{"formula": "Ca10(PO4)6Se", "sg": "P-3", "xc": "DFT (r2SCAN)", "phonon contribution to the Helmholtz free energy (T = 50 K) [meV atom⁻¹]": 81, "phonon contribution to the Helmholtz free energy (T = 100 K) [meV atom⁻¹]": 79, "phonon contribution to the Helmholtz free energy (T = 200 K) [meV atom⁻¹]": 70, "phonon contribution to the Helmholtz free energy (T = 298 K) [meV atom⁻¹]": 54, "phonon contribution to the Helmholtz free energy (T = 600 K) [meV atom⁻¹]": -28, "phonon contribution to the Helmholtz free energy (T = 1000 K) [meV atom⁻¹]": -191}
{"formula": "Ca2PdNbO6", "sg": "P21/m, No. 11", "xc": "DFT (r2SCAN)", "phonon contribution to the Helmholtz free energy (T = 50 K) [meV atom⁻¹]": 61, "phonon contribution to the Helmholtz free energy (T = 100 K) [meV atom⁻¹]": 60, "phonon contribution to the Helmholtz free energy (T = 200 K) [meV atom⁻¹]": 51, "phonon contribution to the Helmholtz free energy (T = 298 K) [meV atom⁻¹]": 34, "phonon contribution to the Helmholtz free energy (T = 600 K) [meV atom⁻¹]": -54, "phonon contribution to the Helmholtz free energy (T = 1000 K) [meV atom⁻¹]": -227}
{"formula": "KNa2CuO2", "sg": "I4mm, No. 107", "xc": "DFT (r2SCAN)", "phonon contribution to the Helmholtz free energy (T = 50 K) [meV atom⁻¹]": 43, "phonon contribution to the Helmholtz free energy (T = 100 K) [meV atom⁻¹]": 39, "phonon contribution to the Helmholtz free energy (T = 200 K) [meV atom⁻¹]": 22, "phonon contribution to the Helmholtz free energy (T = 298 K) [meV atom⁻¹]": -4, "phonon contribution to the Helmholtz free energy (T = 600 K) [meV atom⁻¹]": -125, "phonon contribution to the Helmholtz free energy (T = 1000 K) [meV atom⁻¹]": -344}
{"formula": "ZnMn(CO3)2", "sg": "R-3, No. 148", "xc": "r²SCAN+U", "phonon contribution to the Helmholtz free energy (T = 50 K) [meV atom⁻¹]": 103, "phonon contribution to the Helmholtz free energy (T = 100 K) [meV atom⁻¹]": 102, "phonon contribution to the Helmholtz free energy (T = 200 K) [meV atom⁻¹]": 94, "phonon contribution to the Helmholtz free energy (T = 298 K) [meV atom⁻¹]": 81, "phonon contribution to the Helmholtz free energy (T = 600 K) [meV atom⁻¹]": 8, "phonon contribution to the Helmholtz free energy (T = 1000 K) [meV atom⁻¹]": -137}
{"formula": "Cs6CaS4", "sg": "P63mc, No. 186", "xc": "r²SCAN+rVV10", "phonon contribution to the Helmholtz free energy (T = 50 K) [meV atom⁻¹]": 17, "phonon contribution to the Helmholtz free energy (T = 100 K) [meV atom⁻¹]": 8, "phonon contribution to the Helmholtz free energy (T = 200 K) [meV atom⁻¹]": -25, "phonon contribution to the Helmholtz free energy (T = 298 K) [meV atom⁻¹]": -69, "phonon contribution to the Helmholtz free energy (T = 600 K) [meV atom⁻¹]": -249, "phonon contribution to the Helmholtz free energy (T = 1000 K) [meV atom⁻¹]": -548}
{"formula": "Ca3PbH2", "sg": "Cmcm, No. 63", "xc": "DFT (r2SCAN)", "phonon contribution to the Helmholtz free energy (T = 50 K) [meV atom⁻¹]": 76, "phonon contribution to the Helmholtz free energy (T = 100 K) [meV atom⁻¹]": 72, "phonon contribution to the Helmholtz free energy (T = 200 K) [meV atom⁻¹]": 56, "phonon contribution to the Helmholtz free energy (T = 298 K) [meV atom⁻¹]": 31, "phonon contribution to the Helmholtz free energy (T = 600 K) [meV atom⁻¹]": -77, "phonon contribution to the Helmholtz free energy (T = 1000 K) [meV atom⁻¹]": -273}
{"formula": "LuCu2O4", "sg": "I41/a, No. 88", "xc": "DFT (r2SCAN)", "phonon contribution to the Helmholtz free energy (T = 50 K) [meV atom⁻¹]": 65, "phonon contribution to the Helmholtz free energy (T = 100 K) [meV atom⁻¹]": 63, "phonon contribution to the Helmholtz free energy (T = 200 K) [meV atom⁻¹]": 55, "phonon contribution to the Helmholtz free energy (T = 298 K) [meV atom⁻¹]": 38, "phonon contribution to the Helmholtz free energy (T = 600 K) [meV atom⁻¹]": -48, "phonon contribution to the Helmholtz free energy (T = 1000 K) [meV atom⁻¹]": -218}
{"formula": "YSc(AsO4)2", "sg": "I-4m2", "xc": "DFT (r2SCAN)", "phonon contribution to the Helmholtz free energy (T = 50 K) [meV atom⁻¹]": 75, "phonon contribution to the Helmholtz free energy (T = 100 K) [meV atom⁻¹]": 73, "phonon contribution to the Helmholtz free energy (T = 200 K) [meV atom⁻¹]": 65, "phonon contribution to the Helmholtz free energy (T = 298 K) [meV atom⁻¹]": 50, "phonon contribution to the Helmholtz free energy (T = 600 K) [meV atom⁻¹]": -32, "phonon contribution to the Helmholtz free energy (T = 1000 K) [meV atom⁻¹]": -194}
{"formula": "Ca2TiSn2O8", "sg": "C2/m, No. 12", "xc": "DFT (r2SCAN)", "phonon contribution to the Helmholtz free energy (T = 50 K) [meV atom⁻¹]": 65, "phonon contribution to the Helmholtz free energy (T = 100 K) [meV atom⁻¹]": 64, "phonon contribution to the Helmholtz free energy (T = 200 K) [meV atom⁻¹]": 56, "phonon contribution to the Helmholtz free energy (T = 298 K) [meV atom⁻¹]": 40, "phonon contribution to the Helmholtz free energy (T = 600 K) [meV atom⁻¹]": -44, "phonon contribution to the Helmholtz free energy (T = 1000 K) [meV atom⁻¹]": -211}
{"formula": "Lu2O2(O2)", "sg": "C2/m, No. 12", "xc": "DFT (r2SCAN)", "phonon contribution to the Helmholtz free energy (T = 50 K) [meV atom⁻¹]": 63, "phonon contribution to the Helmholtz free energy (T = 100 K) [meV atom⁻¹]": 62, "phonon contribution to the Helmholtz free energy (T = 200 K) [meV atom⁻¹]": 52, "phonon contribution to the Helmholtz free energy (T = 298 K) [meV atom⁻¹]": 35, "phonon contribution to the Helmholtz free energy (T = 600 K) [meV atom⁻¹]": -55, "phonon contribution to the Helmholtz free energy (T = 1000 K) [meV atom⁻¹]": -229}
{"formula": "AgInSiS4", "sg": "I-4, No. 82", "xc": "DFT (r2SCAN)", "phonon contribution to the Helmholtz free energy (T = 50 K) [meV atom⁻¹]": 42, "phonon contribution to the Helmholtz free energy (T = 100 K) [meV atom⁻¹]": 37, "phonon contribution to the Helmholtz free energy (T = 200 K) [meV atom⁻¹]": 18, "phonon contribution to the Helmholtz free energy (T = 298 K) [meV atom⁻¹]": -10, "phonon contribution to the Helmholtz free energy (T = 600 K) [meV atom⁻¹]": -137, "phonon contribution to the Helmholtz free energy (T = 1000 K) [meV atom⁻¹]": -363}
{"formula": "Pd3In", "sg": "Pm-3m, No. 221", "xc": "DFT (r2SCAN)", "phonon contribution to the Helmholtz free energy (T = 50 K) [meV atom⁻¹]": 23, "phonon contribution to the Helmholtz free energy (T = 100 K) [meV atom⁻¹]": 17, "phonon contribution to the Helmholtz free energy (T = 200 K) [meV atom⁻¹]": -6, "phonon contribution to the Helmholtz free energy (T = 298 K) [meV atom⁻¹]": -42, "phonon contribution to the Helmholtz free energy (T = 600 K) [meV atom⁻¹]": -195, "phonon contribution to the Helmholtz free energy (T = 1000 K) [meV atom⁻¹]": -458}